Computed values

crystal; space group; theory; remark; result
BaMgCu₂P₂; No. 164; HSE06 hybrid DFT; -; unit-cell volume (Z = 1) 113.0 Å³
Mg₂Y; No. 141; r2SCAN meta-GGA; -; unit-cell volume (Z = 8) 630.8 Å³
Tl2InVF6; Fm-3m; DFT (PBEsol); -; "unit-cell volume 704.1 Å³; number of atoms in the cell 40; volume per atom 17.60 Å³"
Cr₇IrTa₈O₃₂; No. 1; r²SCAN+U; -; "unit-cell volume 525.6 Å³; number of atoms in the cell 48; volume per atom 10.95 Å³"
NiO (nickel oxide); No. 87; PET-OMat-S (machine-learned potential); doubtful: it relaxed to a cell whose proportions differ from the given one's by over 8%; "unit-cell volume 200.3 Å³; number of formula units Z 8; volume per atom 12.52 Å³"
FrK₃Br₄; No. 65; HSE06 hybrid DFT; -; unit-cell volume (16 atoms) 657.5 Å³
Co₃AlCu₃; No. 8; MACE-MPA-0 (machine-learned potential); -; "unit-cell volume 167.6 Å³; number of formula units Z 2; volume per atom 11.97 Å³"
ZnBe₃Te₄; No. 215; r²SCAN+rVV10; -; "unit-cell volume 191.2 Å³; number of atoms in the cell 8"
CoNi₂Cu₃; No. 8; PET-OMat-S (machine-learned potential); -; "unit-cell volume (12 atoms) 136.3 Å³; volume per atom 11.36 Å³"
ZrTaC₂; No. 166; r²SCAN+rVV10; -; "unit-cell volume (hexagonal axes) 143.0 Å³; number of atoms in the cell 12"
YAlN2; P3m1; SCAN; -; unit-cell volume (Z = 1) 56.75 Å³
Hf₃Mn₂Pd; No. 123; SevenNet-l3i5 (machine-learned potential); -; "unit-cell volume (Z = 1) 100.8 Å³; volume per atom 16.80 Å³"
Pt2Al3; I4/mmm; HSEsol; -; "unit-cell volume 144.5 Å³; number of atoms in the cell 10"
Ba3CaFe2O9; P-3m1; MACE-MPA-0 (machine-learned potential); not the ground state; "unit-cell volume 212.2 Å³; number of atoms in the cell 15"
GaIn₂BP₄; No. 6; DFT (PBEsol); -; "unit-cell volume (8 atoms) 159.3 Å³; volume per atom 19.91 Å³"
FeW(PO₄)₂; No. 11; r²SCAN+U; -; unit-cell volume (Z = 2) 288.2 Å³
CuPO₄; No. 82; r2SCAN meta-GGA; -; "unit-cell volume 142.5 Å³; number of atoms in the cell 12"
NaAsSe₂; No. 166; mBEEF; -; "unit-cell volume (hexagonal axes) 273.2 Å³; number of formula units Z 3; volume per atom 22.77 Å³"
Mg₃GaN; No. 221; vdW-DF2; -; "unit-cell volume 81.47 Å³; number of formula units Z 1"
Ag₂SiTe₃; No. 44; r2SCAN meta-GGA; -; "unit-cell volume 366.1 Å³; number of atoms in the cell 12"
La₉CoNi₂Bi₃; No. 164; MACE-MPA-0 (machine-learned potential); -; unit-cell volume (Z = 1) 458.0 Å³
RbCuZrSe3; Cmcm; r2SCAN meta-GGA; -; "unit-cell volume (24 atoms) 614.2 Å³; volume per atom 25.59 Å³"
Si₂ClF₅; No. 107; SevenNet-0 (machine-learned potential); doubtful: it relaxed to a cell whose proportions differ from the given one's by over 8%; "unit-cell volume 374.8 Å³; number of formula units Z 2"
MgGa₂SiN₄; No. 7; DFT (PBE); -; "unit-cell volume (16 atoms) 180.6 Å³; volume per atom 11.29 Å³"